First-principles data

r2SCAN+rVV10 run on C12H14N2NiO4 (space group C2/c, monoclinic) finished: m*h,b = 10 m0, hole effective mass along the c axis = 22 m0
DFT (r2SCAN) run on YGaPb8 intermetallic (space group Cmmm, orthorhombic) finished: ρ = 10.31 g/cm^3, formation energy ΔEcp relative to the most competing phases = 96 meV atom⁻¹, atomisation energy per atom = 3.05 eV/atom, N(EF) = 0.57 per eV per atom
DFT (r2SCAN) run on ordered Ga0.5In0.5S (space group R-3m, rhombohedral) finished: ρ = 4.927 g/cm^3, mean nearest-neighbor separation = 2.650 angstrom, a-axis length = 3.607 angstrom, lattice parameter c = 22.32 angstrom, mean Ga-site bond distance (CN = 6) = 2.481 angstrom
DFT (r2SCAN) run on Mg4Ni3Pd (space group R-3m) finished: free-carrier plasma frequency = 6.12 eV, r.m.s. Fermi speed = 8.24 ×10⁵ m/s, ρλ = 11.3 ×10⁻¹⁶ Ω m², lowest free-carrier plasma energy = 6.02 eV, highest plasma frequency ωp in any direction = 6.16 eV, resistivity scaling figure of merit ρλ for the best axis = 11.1 ×10⁻¹⁶ Ω m²
r2SCAN+rVV10 run on Ca2MgSb2 (space group Cmc21), (100) surface, ending in Ca2MgSb2 over Ca2MgSb2 finished: outward displacement of the outermost Mg atoms relative to the slab centre = 0.05 angstrom
PBE+U run on pyrite-type MnTe2 (space group Pa-3) finished: spin magnetic moment μS on the manganese atom = 4.57 μB [measured: ordered moment = 5 μB (pyrite, for Mn)]
BEEF-vdW run on Ca3SiO5 (space group P-43m) finished: lowest ω_opt(Γ) (< 0 if imaginary) = 146.2 cm⁻¹
DFT (r2SCAN) run on Y11Ta5O28 (yttrium tantalum oxide) (space group C2/m, monoclinic) finished: enthalpy of formation = -3.62 eV/atom
DFT-PBEsol run on SrSnZnSb2 (space group Cmc21), on the lattice of BaSnZnSb2 finished: lowest ω_opt(Γ) (< 0 if imaginary) = 33.71 cm⁻¹
DFT (r2SCAN) run on Mg2Zn16Ga intermetallic (space group R3m, rhombohedral) finished: avg. Bader charge (Mg) = 1.60 e, avg. Bader charge (Zn) = -0.19 e, avg. Bader charge (Ga) = -0.22 e
HISS run on As2OSe2 (space group C2/m, monoclinic) finished: calculated band gap = 1.57 eV
hybrid DFT (HSE06) run on Cs2TeAt6 (space group I4/mmm, tetragonal) finished: calculated minimum vertical band gap = 1.804 eV
DFT (r2SCAN) run on LaIrAl4 (space group Pmma) finished: ρλ along the worst axis = 54.1 ×10⁻¹⁶ Ω m²
r2SCAN+rVV10 run on ordered K0.5Li0.5HgCl3 (space group R-3, rhombohedral) finished: Li quadrupolar coupling constant CQ (absolute value) = 0.010 MHz, highest zero-field quadrupole resonance frequency of the Li nuclei = 0.005 MHz, electric field gradient Vzz at Cl = -6.81 ×10²¹ V/m², EFG asymmetry parameter η at the Cl site = 0.66, Cl quadrupolar coupling constant CQ (absolute value) = 13.5 MHz, highest zero-field quadrupole resonance frequency of the Cl nuclei = 7.21 MHz
DFT-PBEsol run on Zr2ReCN (space group P4/nmm, tetragonal) finished: net spin moment = 0.00 μB/atom
r2SCAN+rVV10 run on In3Ir5S12 (space group Imma) finished: volume = 20.1 A^3/atom
DFT (r2SCAN) run on AuCr2Se4 (gold chromium selenide) (space group Fd-3m, cubic) finished: NN Cr–Se separation = 2.53 angstrom, NN Au–Se separation = 2.54 angstrom
HISS run on Fe2Al3 (space group P-3m1) finished: volume = 15.4 A^3/atom
DFT (r2SCAN) run on monoclinic CsHSO4 (remark: without LO-TO splitting) finished: ω_max(Γ) = 2911 cm⁻¹
DFT (r2SCAN) run on Cu6InGa (space group Pmm2) finished: ε′(633 nm) = -13, imaginary permittivity ε″ at 633 nm = 4.0
DFT (r2SCAN) run on U4CoGa12 intermetallic (space group Im-3m, cubic) finished: PDOS(EF) of uranium 6d orbitals per eV per atom of U = 0.22, PDOS(EF) of uranium 5f orbitals per eV per atom of U = 0.50, PDOS(EF) of cobalt 3d orbitals per eV per atom of Co = 0.39, PDOS(EF) of gallium 4s orbitals per eV per atom of Ga = 0.011, PDOS(EF) of gallium 4p orbitals per eV per atom of Ga = 0.084
HSE06 + spin-orbit coupling run on AgO (space group I41/a) finished: intrinsic σ/τ along the a axis at 600 K = 0.0020 ×10¹⁸ per Ω m s, intrinsic σ/τ along the a axis at 900 K = 0.064 ×10¹⁸ per Ω m s, intrinsic electrical conductivity in the c direction divided by the relaxation time at 600 K = 0.0052 ×10¹⁸ per Ω m s, intrinsic electrical conductivity in the c direction divided by the relaxation time at 900 K = 0.16 ×10¹⁸ per Ω m s
r2SCAN + spin-orbit coupling run on LiN3 (lithium nitride) (space group C2/m, monoclinic), p-type conduction finished: Seebeck coefficient (1e+18 cm⁻³ doping, 900 K) = 823 μV/K, Seebeck coefficient (1e+19 cm⁻³ doping, 900 K) = 625 μV/K, Seebeck coefficient (1e+20 cm⁻³ doping, 900 K) = 428 μV/K, Seebeck coefficient (1e+21 cm⁻³ doping, 900 K) = 243 μV/K
hybrid DFT (HSE06) run on Ba2GeSb4S10 (space group P4_2/mbc, tetragonal), Sb-site vacancy, 8h position, fractional coordinates 0.13, 0.41, 0 (remark: further charges may be stable) finished: ε(+1/-1) − Ev = 1.04 eV, Ec − ε(+1/-1) = 0.82 eV, ε(-1/-3) − Ev = 1.19 eV, Ec − ε(-1/-3) = 0.67 eV
rVV10 run on ZrP2O6F2 (space group P-3m1) (remark: doubtful) finished: directional harmonic mean hole mass ⟨1/mh*⟩⁻¹ = 2.232 m0
r2SCAN+rVV10 run on Ce2HfO6 (cerium hafnium oxide) (space group P-3m1, trigonal) finished: directional harmonic mean hole mass ⟨1/mh*⟩⁻¹ = 1.871 m0
DFT (r2SCAN) run on CaNi9Sn2 intermetallic (space group P4/mbm, tetragonal) finished: net spin moment = 0.00 μB/atom
PET-MAD-S 1.6 (machine-learned potential) run on Pb2SrCaS4 (space group P2/m) finished: lowest ω_opt(Γ) (< 0 if imaginary) = 41.73 cm⁻¹
HSE12s run on antiperovskite PdCu3N, B-on-N substitution, 1 out of 7 finished: density of states within about 0.4 eV of the Fermi energy = 0.131 states/eV per atom
hybrid DFT (HSE06) run on 4H-SiC, Mg-on-Si substitution next to a F interstitial (remark: another spin is within 0.1 eV) finished: total magnetic moment in charge state +1 = 2 μB
DFT (r2SCAN) run on Mn6CoRu (space group Cmmm) finished: maximum atomic magnetic moment μ_max = 3.64 μB, saturation magnetisation μ_0M_s = 0.96 T, magnitude of the spin polarisation P at the Fermi energy = 3 %, energy gain of the FM state over the most stable alternative spin configuration = -286 meV per magnetic atom
DFT (r2SCAN) run on Cs5PaF9 (cesium protactinium fluoride) (space group Cmc2_1, orthorhombic) finished: NN Pa–F separation = 2.27 angstrom, NN Cs–F separation = 2.90 angstrom